DFT results

Q: What does G0W0 from r2SCAN give for KZn₂Bi₂ [I4/mmm]?
A: The hot-electron lifetime at 2 eV (G0W0) is 14.6 fs, the electron IMFP at 2 eV (G0W0) is 7.7 nm, the electron IMFP at 5 eV (G0W0) is 1.8 nm, the G0W0 hole lifetime at 2 eV is 3.8 fs and the hole λ_inel (2 eV, G₀W₀) is 2.0 nm.

Task: estimate the r²SCAN result for NbCoP [Pnma].
Answer: average on-site force constant of Nb 220 N/m, average on-site force constant of Co 182 N/m and average on-site force constant of P 237 N/m

Q: What does LDA give for Rb₆Zn₃PTe₅ [P-1] (dopants on mutually distant sites) (remark: doubtful: it includes the strain energy of another functional's geometry)?
A: The binding energy Eb of the defect pair (negative for attraction) is 0.007 eV.

Task: estimate the LDA result for Li2SrGeSe4 [I-42m] (at 1 GPa).
Answer: electron band mass 0.34 m₀

Task: estimate the r2SCAN+rVV10 result for Tl₂PaBr₄Cl₂ [C2/m].
Answer: Pa–Cl nearest-neighbor distance 2.61 Å, Pa–Br nearest-neighbor distance 2.80 Å and Tl–Cl nearest-neighbor distance 3.24 Å

Task: estimate the r2SCAN+rVV10 result for Ag₂SnTe₃ [Cc].
Answer: energy above the convex hull 39 meV atom⁻¹, cohesive energy Ec 3.01 eV atom⁻¹, ρ 6.05 g/cc and ΔHf (incl. SOC) -0.116 eV atom⁻¹

Task: estimate the rVV10 result for C6H7NO3 [P21/m].
Answer: lowest zone-center optical phonon frequency (negative if imaginary) 45.42 cm-1

Task: estimate the r2SCAN+rVV10 result for La4BiAsS2 [P2/m].
Answer: elastic modulus c46 23.0 GPa

Q: What does r2SCAN+rVV10 give for Ba8As5At [I-4]?
A: The Vzz at the At nucleus is 7.40 ×10²¹ V/m² and the EFG asymmetry parameter η at the At site is 0.00.

Q: What does r²SCAN give for Sr₂BeHfS₅ [Cmc2₁]?
A: The calculated lowest direct bandgap including spin-orbit interaction is 1.47 eV.

Q: What does r2SCAN+rVV10 give for YCuMgTe₃ [P2₁/m]?
A: The elastic modulus c44 is 25.6 GPa, the elastic modulus c55 is 24.7 GPa, the elastic modulus c66 is 32.2 GPa, the elastic modulus c15 is -3.8 GPa, the elastic modulus c25 is -2.7 GPa and the elastic modulus c35 is -6.4 GPa.

Q: What does r2SCAN+rVV10 give for C10H18BF3NO3PS [P-1]?
A: The Vzz at the B nucleus is 2.17 ×10²¹ V/m², the EFG asymmetry parameter η at the B site is 0.82, the unsigned quadrupole coupling constant (QCC) of B is 2.13 MHz, the position of the highest-frequency peak in the boron NQR spectrum is 1.18 MHz, the Vzz at the P nucleus is -3.99 ×10²¹ V/m² and the EFG asymmetry parameter η at the P site is 0.11.

Q: What does r²SCAN give for CuScSnS₃ [P2₁/m]?
A: The energy above the convex hull is 62 meV atom⁻¹, the cohesive energy Ec is 4.44 eV atom⁻¹, the ρ is 4.43 g/cc and the ΔHf (incl. SOC) is -1.091 eV atom⁻¹.

Task: estimate the PET-OMat-S (machine-learned potential) result for Cu₃Al₂Te₆ [R3].
Answer: modulus of rigidity (Hill average) 10.27 GPa, Hill-averaged Young's modulus 27.84 GPa, elastic stiffness coefficient c11 44.92 GPa, elastic stiffness coefficient c12 26.70 GPa, elastic stiffness coefficient c13 20.83 GPa and elastic stiffness coefficient c33 63.72 GPa

Q: What does r2SCAN+rVV10 give for Sc3CuO [Pm-3m]?
A: The G is 76 GPa and the modulus of elasticity in tension is 187 GPa.

Task: estimate the r²SCAN result for Mn₃NiIr₁₂ [P4/mmm].
Answer: DOS at the Fermi level (SOC included) 0.89 per eV per atom and cohesive energy including spin-orbit coupling 5.85 eV atom⁻¹

Task: estimate the r²SCAN result for Nb6IrAu [Pm-3].
Answer: Vzz at the Nb nucleus 8.86 ×10²¹ V/m², EFG asymmetry parameter η at the Nb site 0.63, unsigned quadrupole coupling constant (QCC) of Nb 68.5 MHz, position of the highest-frequency peak in the niobium NQR spectrum 11.0 MHz, Vzz at the Ir nucleus 0.00 ×10²¹ V/m² and Vzz at the Au nucleus 0.00 ×10²¹ V/m²

Q: What does r²SCAN give for Nb₂Se(100) [C2/m] (thickness t = 6.9 Å) (remark: doubtful)?
A: The DOS within ~0.2 eV of EF is 0.604 states/eV per atom.

Q: What does r2SCAN+rVV10 give for Pr₃TiSb₅(0001) [P6₃/mcm] (terminated by half a layer of TiSb₂, with Pr₃Sb₃ beneath)?
A: The outward displacement of the outermost Ti atoms relative to the slab centre is -0.45 Å and the outward displacement of the outermost Sb atoms relative to the slab centre is -0.19 Å.

Task: estimate the HSE06 result for LiTlI₄ [I-4].
Answer: calculated Eg^dir 2.14 eV, calculated SOC-corrected band gap 1.79 eV and calculated lowest direct bandgap including spin-orbit interaction 1.83 eV

Q: What does r²SCAN give for BT4 (BaTi₄O₉) [Pmmn]?
A: The bandgap pressure coefficient αP is 12.5 meV/GPa, the calculated derivative of the band gap with respect to ln V is -1.90 eV, the calculated direct-gap volume deformation potential aV is -2.60 eV and the bulk modulus B is 152 GPa.

Q: What does r²SCAN give for Ga₅O₇(OH) [P6₃mc]?
A: The frequency ω of the strongest infrared-active mode is 439 cm-1, the intensity of the strongest IR band is 2645 km/mol, the total infrared intensity is 9913 km/mol and the highest polar longitudinal optical phonon frequency is 3562 cm-1.

Q: What does r²SCAN give for Ti₅Se₄ [I4/m]?
A: The ⟨q_Bader⟩(Ti) is 1.08 e and the ⟨q_Bader⟩(Se) is -1.35 e.

Q: What does r2SCAN+rVV10 with HSE06 band edges give for SnSe on SnS2 (remark: unreliable, as it has next to no gap)?
A: The conduction band offset of SnSe with respect to SnS₂ is 1.08 eV.

Q: What does r²SCAN give for LuBiO₃ [Pnma]?
A: The energy above the convex hull is 36 meV atom⁻¹, the cohesive energy Ec is 5.56 eV atom⁻¹, the ρ is 9.96 g/cc and the ΔHf (incl. SOC) is -2.445 eV atom⁻¹.

Q: What does r2SCAN+U give for CeFe₂GeO₆ [C2/m]?
A: The hole effective mass along b is 2.5 m₀ and the hole mass parallel to the c-axis is 24 m₀.

Q: What does r²SCAN give for La5IrGe2 [Pbam]?
A: The saturation magnetic polarisation Js is 0.041 T and the spin polarization at the Fermi level is -13 %.

Q: What does optB88-vdW give for Cu₂Al [I4/mmm] (in the unit cell of Au₂Al)?
A: The calculated energy band gap is 0.00 eV.

Q: What does PET-MAD-S 1.6+D3(BJ) (machine-learned potential) give for Ga4Al4Sb5As3 [P3m1] (-2.25% biaxial strain in the (11-20) plane)?
A: The strain energy is 10.37 meV atom⁻¹ and the mean in-plane stress (negative in compression) is -2.852 GPa.

Task: estimate the r²SCAN result for NiCu2Au [P4/mmm].
Answer: ⟨q_Bader⟩(Ni) -0.03 e, ⟨q_Bader⟩(Cu) 0.18 e and ⟨q_Bader⟩(Au) -0.32 e

Task: estimate the r²SCAN result for Y₃Pd₂Si₃ [Cmcm].
Answer: Y a-axis RMS displacement at 298 K 0.079 Å, Y rms displacement from equilibrium along b, ⟨u_b²⟩^(1/2), at 298 K 0.076 Å, square root of the c-axis mean-square displacement (MSD) of Y at 298 K 0.073 Å, Pd a-axis RMS displacement at 298 K 0.076 Å, Pd rms displacement from equilibrium along b, ⟨u_b²⟩^(1/2), at 298 K 0.089 Å and square root of the c-axis mean-square displacement (MSD) of Pd at 298 K 0.101 Å

Task: estimate the r2SCAN+rVV10 result for Dy₉S₈F₁₁ [C2/m] (remark: 4f levels left out).
Answer: calculated EP at the smallest direct gap 0.09 eV